According to a search for hops corrected in HSE06 (with a learned potential, which alone relaxed some or all structures), YSc3O6 (P21/m) has a migration barrier for interstitial Cu along the easiest path, by HSE06 of 1.057 eV.

At the r2SCAN+rVV10 with HSE06 band edges level, an Al interstitial in monoclinic Al₄SnSe₇ (Pc, No. 7) (remark: further charges may be stable) shows a transition level above valence band (+3/+2) of 0.78 eV, a transition level below conduction band (+3/+2) of 2.44 eV, a transition level above valence band (+2/+1) of 1.04 eV, a transition level below conduction band (+2/+1) of 2.17 eV, a transition level above valence band (+1/-1) of 2.51 eV and a transition level below conduction band (+1/-1) of 0.70 eV.

At the r2SCAN+U shifted to the HSE06 gap level, monoclinic manganese(II) metavanadate (MnV₂O₆) (C2/m, No. 12) shows a computed onset above band gap of 0.04 eV, a direct absorption at 589 nm of 0.00 per μm and an efficiency of an ideal solar cell 0.5 μm thick by direct absorption of 10.5 %.

At the r2SCAN level, tetragonal EuMnCoP₂ (I-4m2, No. 119) (remark: doubtful: it relaxed to a cell whose proportions differ from the given one's by over 8%; without LO-TO splitting) shows a top optical phonon of 368 cm⁻¹.